crystal  space group  case  functional  remark  result
PtSr  Cmcm  -  r²SCAN  -  ρλ figure of merit along the worst transport axis 218 ×10⁻¹⁶ Ω m²
CuSeF  P2/m  -  r²SCAN  -  ħω_p 2.17 eV; root-mean-square Fermi velocity 2.62 ×10⁵ m/s; product of electrical resistivity ρ and carrier mean free path λ 30.9 ×10⁻¹⁶ Ω m²; lowest Drude plasma frequency 1.75 eV; largest principal value of ω_p 2.38 eV; ρλ product along the best axis 25.3 ×10⁻¹⁶ Ω m²
Al9Mn3Ge  P6_3/mmc  -  r²SCAN  With all its spins parallel, the crystal lies 3.6 meV per spin above this order in r2SCAN, which is far more than in the model. So its spins don't follow the model, and none of these values can be relied on  mean combined spin moment of each Mn atom and the polarization it induces 1.98 Bohr magnetons
CdInPS  R3m  -  r²SCAN+rVV10  -  rate of change of the top mode's frequency with pressure 6.1 cm-1/GPa; −∂ln ν/∂ln V for the topmost phonon mode 1.28; lowest Grüneisen parameter among modes from 50 cm-1 upward 0.8; B_0 66 GPa
Al6RhSr  P4/mmm  -  r²SCAN  -  number of electrons in occupied 4d states per Rh atom 8.6; band center ε_4d − E_F of occupied Rh states -2.90 eV; number of electrons in occupied 3p states per Al atom 2.2; band center ε_3p − E_F of occupied Al states -2.97 eV
Rh3HfMg2  P4/mmm  -  r²SCAN  -  formation energy per atom -0.77 eV atom⁻¹
ZrHfMg  I4mm  -  r²SCAN  -  electronic density of states at the Fermi level N(E_F) 0.55 per eV per atom
Ga2BaB2O7  Cmcm  -  r²SCAN  -  hole effective mass along b 2.5 m₀; m*_h,∥c 6.7 m₀; hole eff. mass (a direction) 8.3 m₀
zinc-blende indium phosphide  -  substitutional tin impurity at the indium site next to the indium vacancy  HSE  Sn_In–v_In(+1) can rearrange into a lower defect; Sn_In–v_In can rearrange into a lower defect; v_In(0) can rearrange into a lower defect; the host may rearrange around v_In(0); v_In can rearrange into a lower defect  binding energy of the complex (isolated defects minus complex) for Sn_In⁺ + V_In⁰ → (Sn_In-V_In)⁺ 0.01 eV
FeCo2B  Pnma  (120) surface  r²SCAN  -  work function 4.49 eV
Pd3RhY2Ge4  P-4m2  -  r²SCAN  -  modulus of rigidity 34.1 GPa; Young's modulus E 94.3 GPa; Poisson's ratio σ 0.38; density ρ 8.21 g/cc; B 132 GPa; Ranganathan–Ostoja-Starzewski anisotropy index 0.73
glassy (Nb2O5)0.282(SiO2)0.436(TiO2)0.282  -  -  r²SCAN+rVV10  a learned potential made the glass  density ρ 3.476 g/cc; elastic modulus 68.092 GPa; mean coordination of the cations 4.921; average nearest-neighbor bond length 1.842 Å; energy of formation ΔE_f -2.951 eV atom⁻¹
Cu4PdNb  F-43m  -  r²SCAN  -  λ_dip (reflectance) 490 nm; R_min at the reflectivity dip 50 %
GeI2Cl2  C2/c  (100) surface  r²SCAN+rVV10  -  surface formation energy 0.09 J/m2
HP-bismuth(III) oxide  -  electron transport  HSE06 + spin-orbit coupling  -  maximum PF/τ at room temperature 3.4 ×10¹⁰ W/(m K² s); maximum PF/τ at 600 K 11 ×10¹⁰ W/(m K² s); maximum PF/τ at 900 K 19 ×10¹⁰ W/(m K² s)
Ag5Al3  Pmm2  -  r²SCAN  -  closest Ag–Al contact distance 2.76 Å; shortest Ag–Ag bond length 2.77 Å